{"formula": "AsS", "sg": "Fm-3m", "xc": "DFT-LDA", "cell volume V [Å³]": 148.3, "number of formula units Z": 4}
{"formula": "Pb2SnZnS4", "sg": "Pm", "xc": "r2SCAN meta-GGA", "unit cell volume [Å³]": 225.6, "number of atoms in the cell": 8}
{"formula": "Mg2LaSnGe", "sg": "I4mm", "xc": "PET-MAD-S 1.6 (machine-learned potential)", "unit cell volume (10 atoms) [Å³]": 243.6}
{"formula": "trigonal HfTi2CN2", "sg": "P-3m1", "xc": "r2SCAN meta-GGA", "conventional cell volume (Z = 1) [Å³]": 63.06}